* Co3RuMo2 [R-3m]: DFT-PBEsol reflectance at 589 nm 68.22 %, refractive index at 589 nm 3.289, extinction coefficient at 589 nm 4.796, refractive index at 193 nm 0.810, extinction coefficient at 193 nm 2.631
* AlIn2P3 [C2/m], +2.25% (001) biaxial strain: r2SCAN+rVV10 reflectance at 589 nm 51.19 %, refractive index at 589 nm 3.941, extinction coefficient at 589 nm 2.808, refractive index at 193 nm 1.069, extinction coefficient at 193 nm 2.478
* Pt12Rh2Ir [I4/m]: TPSS reflectance at 589 nm 78.38 %, refractive index at 589 nm 2.046, extinction coefficient at 589 nm 5.346, refractive index at 193 nm 1.234, extinction coefficient at 193 nm 1.279
* InHgAsSe [R3m], [1-100], [11-20] shear strain component = +2.25%: DFT-PBEsol reflectance at 589 nm 39.32 %, refractive index at 589 nm 3.401, extinction coefficient at 589 nm 1.747, refractive index at 193 nm 1.490, extinction coefficient at 193 nm 2.078
* W3VMn8 [P3m1]: DFT-r2SCAN reflectance at 589 nm 62.14 %, refractive index at 589 nm 3.218, extinction coefficient at 589 nm 4.026, refractive index at 193 nm 1.014, extinction coefficient at 193 nm 2.683
* AlMn4Ti [F-43m], -1.5% (111) biaxial strain: DFT-PBEsol reflectance at 589 nm 64.70 %, refractive index at 589 nm 3.196, extinction coefficient at 589 nm 4.314, refractive index at 193 nm 0.918, extinction coefficient at 193 nm 2.025
* SnZrSe4 [C2/m]: rev-vdW-DF2 reflectance at 589 nm 29.99 %, refractive index at 589 nm 2.742, extinction coefficient at 589 nm 1.289, refractive index at 193 nm 1.185, extinction coefficient at 193 nm 2.332
* SnC6Si [Amm2]: r2SCAN+rVV10 (remark: doubtful: the k-mesh, or the interpolation on it, may be too coarse) reflectance at 589 nm 13.65 %, refractive index at 589 nm 1.627, extinction coefficient at 589 nm 0.797